Calculated properties

DFT-PBEsol run on Mg3Hg3Se2Te4 [P3m1] finished: volume of the unit cell (12 atoms) = 378.4 Å³, volume per atom = 31.54 Å³
vdW-DF run on wurtzite CuCl [P63mc] finished: volume of the unit cell = 88.90 Å³, number of formula units Z = 2
DFT (r2SCAN) run on monoclinic Nb₂Lu₄K₂Rb₂O₁₃ [C2/c] finished: volume of the unit cell (Z = 4) = 1391 Å³
PBE+D3(BJ) run on monoclinic WTeS [C2/m] finished: volume of the unit cell (Z = 8) = 505.3 Å³
DFT-PBEsol run on tetragonal In₂Ag₂La [I4/mmm] finished: volume of the unit cell (10 atoms) = 239.0 Å³
SevenNet-0 (machine-learned potential) run on orthorhombic BiCN₂F [Cmcm] finished: volume of the unit cell = 268.8 Å³, number of atoms in the cell = 20
DFT (r2SCAN) run on cubic NbHfBa₂O₆ [Fm3̄m] finished: volume of the unit cell = 566.8 Å³, number of atoms in the cell = 40
AM05 run on cubic TiScSrBaO₆ [F4̄3m] finished: volume of the unit cell (Z = 4) = 523.9 Å³, volume per atom = 13.10 Å³
PET-OMAD-S (machine-learned potential) run on tetragonal WHfO₅ [I4mm] finished: volume of the unit cell = 268.4 Å³, number of atoms in the cell = 14, volume per atom = 19.17 Å³
r2SCAN+rVV10 run on CsScSnSe3 [Cmcm] finished: volume of the unit cell = 810.7 Å³, number of formula units Z = 4
DFT-PBEsol run on AlB2-type manganese diboride finished: volume of the unit cell = 22.23 Å³, number of atoms in the cell = 3
LDA+SOC run on tetragonal Ca₂KCsAs₂ [P4mm] finished: volume of the unit cell = 195.4 Å³, number of atoms in the cell = 6